Calculated properties

compound  space group  case  method  result
VNbO₄  I4₁md  V 2p3/2 core level  HSE06  binding energy with respect to the top of the valence band 511.27 eV
NiAs-type BaO  P63/mmc  Ba 3d core level, reference: barium, in space group 229  r²SCAN  binding energy with respect to the top of the valence band 778.22 eV; chemical shift of the core level -2.28 eV; initial-state contribution to the core-level shift -3.85 eV; screening contribution to the core-level shift 1.56 eV
VS  Cmcm  V 2p core level, reference: vanadium, in space group 229  r²SCAN  binding energy with respect to the top of the valence band 512.37 eV; chemical shift of the core level 0.27 eV; initial-state contribution to the core-level shift -0.70 eV; screening contribution to the core-level shift 0.97 eV
Sn₃GeO₈  Immm  Sn 3d5/2 core level  HSE06  binding energy with respect to the top of the valence band 481.16 eV
LiNbO3-type TiZnO₃  R3c  Zn 2p3/2 core level  HSE06  binding energy with respect to the top of the valence band 1016.06 eV
W₂Ta₂O₁₁  R3̄m  O 1s core level  HSE06  binding energy with respect to the top of the valence band 526.69 eV
CH4CsN3  Pnma  C 1s core level  HSE06  binding energy with respect to the top of the valence band 285.41 eV
orthorhombic VCaO₃  Pnma  Ca 2p3/2 core level  HSE06  binding energy with respect to the top of the valence band 343.53 eV
GeAsSe  Pnna  Se 3d core level, reference: 2H-NbSe2, in space group 194  r²SCAN  binding energy with respect to the top of the valence band 53.38 eV; chemical shift of the core level 0.28 eV; initial-state contribution to the core-level shift -0.24 eV; screening contribution to the core-level shift 0.53 eV
Al2Ge2O7  C2/c  O 1s core level  HSE06  binding energy with respect to the top of the valence band 527.49 eV
CuAu-ordered CuInS2  P-4m2  S 2p core level, reference: 2H-TaS2, in space group 194  r²SCAN  binding energy with respect to the top of the valence band 162.09 eV; chemical shift of the core level 1.28 eV; initial-state contribution to the core-level shift 0.91 eV; screening contribution to the core-level shift 0.37 eV
KAs₄O₆Br  P6/mmm  K 2p core level, reference: potassium, in space group 229  r²SCAN  binding energy with respect to the top of the valence band 292.02 eV; chemical shift of the core level -2.58 eV; initial-state contribution to the core-level shift -4.20 eV; screening contribution to the core-level shift 1.62 eV
spinel Cu2GeO4  I41/amd  Ge 3d5/2 core level  HSE06  binding energy with respect to the top of the valence band 28.74 eV
zinc-blende CdTe  F4̄3m  Cd 3d core level, reference: cadmium, in space group 194  r²SCAN  binding energy with respect to the top of the valence band 404.62 eV; chemical shift of the core level -0.58 eV; initial-state contribution to the core-level shift -1.38 eV; screening contribution to the core-level shift 0.80 eV
1T-PtS₂  -  Pt 4f core level, reference: platinum, in space group 225  r²SCAN  binding energy with respect to the top of the valence band 73.18 eV; chemical shift of the core level 2.11 eV; initial-state contribution to the core-level shift 1.09 eV; screening contribution to the core-level shift 1.02 eV
O1-NiO2  P-3m1  Ni 2p3/2 core level  HSE06  binding energy with respect to the top of the valence band 853.35 eV